First-principles data

Sr3AsN (Pnma), at 300 K; r2SCAN+rVV10; median mean free path of heat-carrying phonons 4.5 nm; median v_g of heat-carrying phonons 2.4 km s⁻¹; median τ of heat-carrying phonons 3.1 ps
rhombohedral Na2HfCl6 (R-3), absolute temperature 300 K; r2SCAN+rVV10; median mean free path of heat-carrying phonons 7.8 nm; median v_g of heat-carrying phonons 1.5 km s⁻¹; median τ of heat-carrying phonons 5.8 ps
SrLaAl3O7 (Cmm2), at 300 K; r²SCAN; median mean free path of heat-carrying phonons 29 nm; median v_g of heat-carrying phonons 3.2 km s⁻¹; median τ of heat-carrying phonons 10 ps
tetragonal ZnSb2O6 (P4_2/mnm), absolute temperature 300 K; r²SCAN; median mean free path of heat-carrying phonons 67 nm; median v_g of heat-carrying phonons 3.7 km s⁻¹; median τ of heat-carrying phonons 16 ps